Computed values

When Mn3Al5 (space group Cmmm) is calculated with r2SCAN, the formation energy is -0.3 eV/atom.